Calculated properties

1. bismuth molybdenum oxide (Bi10Mo3O24) in C2, V_Mo center: hybrid DFT (HSE06) (remark: further charges may be stable; From another starting structure this defect rearranged the whole cell, so a lower form exists, its energies are upper limits, and its levels may be wrong) (-/+) thermodynamic transition level above the valence band edge 1.37 eV, (-/+) thermodynamic transition level below the conduction band edge 2.45 eV, (2-/-) thermodynamic transition level above the valence band edge 1.53 eV, (2-/-) thermodynamic transition level below the conduction band edge 2.29 eV, (3-/2-) thermodynamic transition level above the valence band edge 2.09 eV, (3-/2-) thermodynamic transition level below the conduction band edge 1.72 eV
2. YSbF8 in P2_1/m: DFT (r2SCAN) mean on-site interatomic force constant (IFC) for Y 235 N/m, mean on-site interatomic force constant (IFC) for Sb 804 N/m, mean on-site interatomic force constant (IFC) for F 153 N/m
3. uranium nickel germanide (UNi6Ge6) in P6/mmm: SevenNet-l3i5 (machine-learned potential) polycrystalline shear modulus in the Voigt-Reuss-Hill approximation 44.07 GPa, isotropic Young's modulus in the Voigt–Reuss–Hill (VRH) scheme 119.3 GPa, stiffness matrix element C11 181.9 GPa, stiffness matrix element C12 106.4 GPa, stiffness matrix element C13 90.38 GPa, stiffness matrix element C33 307.3 GPa
4. magnesium iridium boride (Mg10Ir19B16) in I-43m: DFT (r2SCAN) density of states at the Fermi energy including spin-orbit interaction 0.26 per eV per atom, spin-orbit-corrected cohesive energy E_coh 5.78 eV/atom
5. Cu2HgSiSeS3 in Cm, at 300 K: DFT (r2SCAN) 50% thermal conductivity accumulation frequency at 100 nm grain size 38 1/cm, 90% thermal conductivity accumulation frequency at 100 nm grain size 94 1/cm
6. Y5Mn2Bi in I4/mcm: DFT (r2SCAN) magnitude of C_Q(Bi) 8.79 MHz, highest ν_NQR(Bi) 1.46 MHz
7. calcium yttrium selenide (Ca2YSe3) in P-3m1: r2SCAN+rVV10 mean atoms-in-molecules (AIM) basin volume for Ca 13.6 Å³, mean atoms-in-molecules (AIM) basin volume for Y 16.2 Å³, mean atoms-in-molecules (AIM) basin volume for Se 35.1 Å³
8. NiCo2TiO6 in R3: hybrid DFT (HSE06) hole effective mass (harmonic mean over directions) 3.746 m₀, largest local spin magnetic moment μ_spin 1.714 Bohr magnetons
9. strontium zirconium oxide (Sr6ZrO8) in Fm-3m, (100)-oriented surface: r2SCAN+rVV10 (remark: from the mean of two faces 0.4 eV apart) depth of the conduction band minimum below the vacuum level in semilocal DFT 0.19 eV, semilocal ionisation potential IP = E_vac − E_V 4.46 eV
10. AgBaTeF in P4/nmm, V_Ag center: hybrid DFT (HSE06) (-/0) thermodynamic transition level above the valence band edge 0.07 eV, (-/0) thermodynamic transition level below the conduction band edge 2.45 eV
11. CdCu2SiTe2S2 in Fmm2, Mg_Cu center, growth conditions most conducive to defect formation: r2SCAN with HSE06 band edges midgap formation energy 1.07 eV
12. potassium manganese chloride (KMnCl3) in Pnma: r2SCAN+U volume per atom 24.9 A^3/atom
13. amorphous La27Te73 oxide: r2SCAN+rVV10 (remark: a learned potential made the glass) harmonic c_V at 500 K 0.405 J g⁻¹ K⁻¹, harmonic c_V at 600 K 0.416 J g⁻¹ K⁻¹
14. cadmium zinc telluride (Cd2ZnTe3) in Cc: DD-r2SCANH with spin-orbit coupling DD-r²SCANH E_g(min. direct) − E_g(fundamental) 0.00 eV
15. Mg2Sb2O7 in P-1: DFT (r2SCAN) ΔE_f -2.09 eV/atom
16. tin zinc sulfide (SnZnS2) in R3m, +0.75% biaxial strain parallel to (0001): DFT (LDA) E_strain 0.796 meV atom⁻¹, mean in-plane stress (negative in compression) 0.890 GPa
17. ordered Si0.5Ge0.5 in Imm2, Sn_Ge center (next to 4 Si), substituted fraction x = 1/16: DFT (LDA) (remark: doubtful: it includes the strain energy of another functional's geometry) substitution energy 0.46 eV
18. BaFe2Si2N in I4/mmm: DFT (PBEsol) volume per atom 15.2 A^3/atom
19. rhenium telluride (ReTe2) in P-1: r2SCAN+rVV10 Re–Te nearest-neighbor distance 2.59 angstrom
20. CsBeBr3 in C2/m, Se substituting for Br (5-fold site), 1 in 24: MS-B86bl (remark: doubtful: it includes the strain energy of another functional's geometry) substitution energy 2.23 eV
21. nickel palladium silicide (Ni2Pd2Si) in Cmmm, (3+3) SL: WC (remark: doubtful: it includes the strain energy of another functional's geometry) ΔE_f -0.30 eV/atom
22. intermetallic LiYGa4 in P-6m2, (10-11)-oriented surface, terminated by Ga over YGa: DFT (r2SCAN) work function φ 3.92 eV
23. cesium sodium titanium oxide (CsNaTiO3) in Cmcm: DFT (r2SCAN) Fröhlich α (electrons) 4.53, polaron binding energy E_pol (electron) 264 meV, conduction-band polaron mass 6.8 m₀, Fröhlich α (holes) 5.78, effective LO phonon energy ħω_LO 56 meV
24. LaCo2Ge2 in I4/mmm: hybrid DFT (HSE06) minimum optical phonon frequency ω_min at the Γ point (imaginary modes negative) 135.1 1/cm
25. BiITe on BiOI: r2SCAN+rVV10 with HSE06 band edges conduction band offset (BiITe relative to BiOI) 0.173 eV
26. lutetium tantalum oxide (LuTaO4) in P2/c: hybrid DFT (HSE06) calculated band gap 6.07 eV
27. cerium zirconium palladium antimonide (CeZrPd2Sb2) in C2/m: SevenNet-l3i5 (machine-learned potential) volume per atom 22.2 A^3/atom
28. UO2Cl2 in Pnma: hybrid DFT (HSE06) optical dielectric constant 3.48, RI 1.86, birefringence 0.290, below-gap reflectance 0.091, α_el 11.6 Å³ per formula unit
29. KGaI2 in Cm: r2SCAN + spin-orbit coupling SOC-induced valence-band spin splitting 16 meV, valence-band linear Rashba/Dresselhaus spin-splitting coefficient 0.36 eV Å, conduction-band spin splitting 0.00 meV, spin-splitting coefficient α_CB 0.14 eV Å
30. intermetallic Ti6RhCu in I4/mmm: DFT (PBEsol) ΔE_f -0.25 eV/atom
31. cesium samarium titanium sulfide (CsSmTiS4) in P2_1/m: r2SCAN+rVV10 shifted to the HSE06 gap (remark: 4f levels left out) threshold energy for direct absorption of 1 per micrometer 3.26 eV, calculated absorption threshold measured from the band-gap energy 0.15 eV, threshold energy for direct absorption of 10 per micrometer 3.44 eV, absorption coefficient at 589 nm from direct transitions 0.00 per μm, photovoltaic efficiency limit of a 0.5 μm film from direct optical transitions 2.5 %
32. intermetallic CoRuAl in I4mm: AM05+SOC electronic density of states near the Fermi level (within about 0.2 eV) 0.860 states/eV per atom, largest local spin magnetic moment μ_spin 1.364 Bohr magnetons, maximum on-site orbital magnetic moment (absolute value) 0.032 Bohr magnetons